DFT results

formula; space group; method; result
Al3Cu; P21/m, No. 11; DFT-r2SCAN; unit cell volume (8 atoms) 117.0 Å³
Ag2I3; R-3c, No. 167; PET-OMAD-S (machine-learned potential); unit cell volume (hexagonal axes, 30 atoms) 907.2 Å³
GeClF2; I4/mcm, No. 140; r²SCAN+rVV10; "volume of the conventional unit cell 285.4 Å³; number of formula units Z 4"
Ga2Au2S3Se; R3m, No. 160; rVV10; "cell volume V (hexagonal axes) 595.0 Å³; number of atoms in the cell 24"
CdRbAs; P-6m2, No. 187; DFT-r2SCAN; cell volume V (Z = 1) 97.77 Å³
gallium antimonide-I; -; DFT-PBEsol; unit cell volume (Z = 4) 228.4 Å³
Sn4S6TeSe; R3m, No. 160; DFT-r2SCAN; "unit cell volume (hexagonal axes) 916.4 Å³; number of atoms in the cell 36"
InGaAsSb; Pmm2; DFT-r2SCAN; "cell volume V 114.8 Å³; number of formula units Z 1; volume per atom 28.69 Å³"
KNaGe2H6; Pm; DFT-r2SCAN; "unit cell volume 156.1 Å³; number of atoms in the cell 10"
Ga4Co3Mn; P4/mmm, No. 123; PET-OMat-S (machine-learned potential); volume of the unit cell (8 atoms) 98.78 Å³
LiO2; Pnnm; DFT (LDA); "unit cell volume (Z = 2) 47.31 Å³; volume per atom 7.885 Å³"
MoPb3O6; R-3, No. 148; DFT-HSE06; "unit-cell volume (hexagonal axes) 989.9 Å³; number of formula units Z 6"